We ran DFT (r2SCAN) on the (013) surface of TaFeSi2 (Immm) and found that its E_surf is 2.22 J m-2.
When BaSrSn₂Se₄ (100) (P2) is calculated with r2SCAN+rVV10, the E_surf is 0.29 J m-2.
When CaHo₂Zn₃ (110) (P4/mmm) is calculated with DFT (r2SCAN), the E_surf is 1.04 J m-2.
We ran r2SCAN+rVV10 on the (041) surface of Pd3Pb3Bi4 (Cmcm) and found that its E_surf is 0.71 J m-2.